Computed values

Crystal; Space group; Theory; Result
C8H12N2NiO4S2; P21; r²SCAN+rVV10; second-order elastic constant C46 -0.4 GPa
MnV4O12; #1; r²SCAN+U; "second-order elastic constant C24 20.2 GPa; second-order elastic constant C25 0.8 GPa; second-order elastic constant C26 -6.6 GPa; second-order elastic constant C34 -8.2 GPa; second-order elastic constant C35 -3.7 GPa; second-order elastic constant C36 3.4 GPa"